DFT results

SrCuSn₂ (space group Cmcm, No. 63) by PBEsol + SOC => r.m.s. band velocity at the Fermi level 0.72 ×10⁶ m/s, logarithmic average phonon frequency ω_log 7.2 meV, Allen–Dynes root-mean-square phonon frequency ω_2 10 meV, λ⟨(ħω)²⟩ 51 meV², λ-weighted median phonon energy 7.2 meV, phonon cutoff energy 26 meV
MoSi2-type Zr₂Pd (space group I4/mmm, No. 139) by DFT-r2SCAN => r.m.s. band velocity at the Fermi level 0.52 ×10⁶ m/s, logarithmic average phonon frequency ω_log 12 meV, Allen–Dynes root-mean-square phonon frequency ω_2 14 meV, λ⟨(ħω)²⟩ 86 meV², λ-weighted median phonon energy 10 meV, phonon cutoff energy 28 meV
LaPd₂Al₃ (space group P6/mmm, No. 191) by DFT-r2SCAN => r.m.s. band velocity at the Fermi level 0.71 ×10⁶ m/s, logarithmic average phonon frequency ω_log 16 meV, Allen–Dynes root-mean-square phonon frequency ω_2 20 meV, λ⟨(ħω)²⟩ 170 meV², λ-weighted median phonon energy 14 meV, phonon cutoff energy 50 meV